Simulation summary

formula & symmetry & theory & remark & result \\
\hline
ScPtNiGa & P6$_{3}$mc & DFT (PBEsol) & - & unit cell volume (8 atoms) 123.5 Å³ \\
KAgH$_{2}$O$_{2}$ & Pm & PBE+D3(BJ) & doubtful: it relaxed to a cell whose proportions differ from the given one's by over 8% & unit cell volume (6 atoms) 81.09 Å³ \\
TlSbF$_{6}$ & R$\bar{3}$ & r2SCAN meta-GGA & - & unit cell volume (hexagonal axes, Z = 3) 387.1 Å³ \\
TlHgScBr$_{6}$ & P312 & r²SCAN+rVV10 & - & unit cell volume (9 atoms) 300.3 Å³; volume per atom 33.37 Å³ \\
LiZn2Sb & Fm-3m & r2SCAN meta-GGA & - & unit cell volume 306.1 Å³; number of formula units Z 4 \\
Ba$_{3}$SrF$_{4}$I$_{4}$ & I4mm & DFT (PBE) & doubtful & unit cell volume 756.2 Å³; number of formula units Z 2; volume per atom 31.51 Å³ \\
Ba$_{2}$Zn$_{2}$Se$_{3}$S & P1 & HSE06 hybrid DFT & - & unit cell volume 555.5 Å³; number of atoms in the cell 16; volume per atom 34.72 Å³ \\
A-type Y$_{2}$O$_{3}$ & P$\bar{3}$m1 & PET-OMat-S (machine-learned potential) & - & unit cell volume (Z = 1) 68.74 Å³ \\
Hf3Mn2Ag & P4/mmm & HSE06 hybrid DFT & - & unit cell volume 103.3 Å³; number of formula units Z 1 \\
HfGeO$_{4}$ & Cmmm & PET-MAD-S 1.6 (machine-learned potential) & - & unit cell volume 131.0 Å³; number of atoms in the cell 12 \\
PdPtZn$_{2}$ & P4/mmm & r2SCAN meta-GGA & - & unit cell volume 56.12 Å³; number of formula units Z 1; volume per atom 14.03 Å³ \\
monoclinic YNiO$_{3}$ perovskite & - & r²SCAN+U & - & unit cell volume (20 atoms) 212.0 Å³; volume per atom 10.60 Å³ \\
Cu$_{2}$Ni$_{6}$O$_{7}$(OH)$_{2}$ & C2/m & r²SCAN+rVV10 & - & unit cell volume (Z = 2) 330.2 Å³; volume per atom 8.690 Å³ \\
Ba$_{2}$HgH$_{6}$ & I4/mmm & DFT (PBEsol) & - & unit cell volume (18 atoms) 258.9 Å³ \\
Y$_{2}$InSn & Amm2 & r2SCAN meta-GGA & - & unit cell volume (8 atoms) 223.1 Å³; volume per atom 27.89 Å³ \\
Zn$_{4}$S$_{2}$SeTe & I$\bar{4}$2m & Stillinger-Weber (force field) & - & unit cell volume 365.3 Å³; number of formula units Z 2 \\
Co4GeSi3 & R3 & PET-OMAD-S+D3(BJ) (machine-learned potential) & - & unit cell volume (hexagonal axes) 253.1 Å³; number of formula units Z 3; volume per atom 10.55 Å³ \\
W3Ru3C & Fd-3m & r2SCAN meta-GGA & - & unit cell volume (Z = 16) 1506 Å³ \\
Hf$_{3}$AlN & Cmcm & r2SCAN meta-GGA & - & unit cell volume (20 atoms) 332.4 Å³ \\
Zr2CP & P-3m1 & DFT-LDA & - & unit cell volume 59.83 Å³; number of atoms in the cell 4 \\
TlSc$_{4}$S$_{3}$ & P6$_{3}$/mmc & r2SCAN meta-GGA & - & unit cell volume 310.4 Å³; number of atoms in the cell 16 \\
InGaSb$_{2}$ & P3m1 & DFT (PBE) & - & unit cell volume 266.1 Å³; number of formula units Z 2; volume per atom 33.26 Å³ \\
NiAl & Imma & HSE06 hybrid DFT & - & unit cell volume 95.14 Å³; number of formula units Z 4; volume per atom 11.89 Å³ \\
WTi3CN & Amm2 & optB88-vdW & - & unit cell volume (12 atoms) 151.4 Å³ \\
Sr$_{2}$CdPd$_{4}$Sb$_{3}$ & P$\bar{4}$m2 & PET-OMat-S (machine-learned potential) & - & unit cell volume 236.3 Å³; number of atoms in the cell 10; volume per atom 23.63 Å³ \\
PrRuSi$_{2}$ & P2$_{1}$/m & r2SCAN meta-GGA & - & unit cell volume 149.8 Å³; number of atoms in the cell 8; volume per atom 18.72 Å³ \\
Sc$_{3}$CoCu$_{2}$ & P4/mmm & PET-OMat-S (machine-learned potential) & - & unit cell volume (6 atoms) 99.09 Å³; volume per atom 16.51 Å³ \\
Ba$_{4}$Mo$_{3}$O$_{12}$(SeO$_{3}$) & P1 & r2SCAN meta-GGA & - & unit cell volume 398.8 Å³; number of atoms in the cell 23; volume per atom 17.34 Å³ \\
CuAgHgSiSeTe3 & P1 & PET-OMAD-S (machine-learned potential) & - & unit cell volume 220.4 Å³; number of atoms in the cell 8 \\
B8N7P & Fmm2 & GFN1-xTB (tight binding) & - & unit cell volume 625.6 Å³; number of atoms in the cell 64 \\
V2O5 & Fdd2 & r2SCAN meta-GGA & - & unit cell volume 1018 Å³; number of formula units Z 8 \\
Y$_{5}$Sc$_{4}$Rh$_{4}$ & I4/m & r2SCAN meta-GGA & - & unit cell volume 593.8 Å³; number of formula units Z 2 \\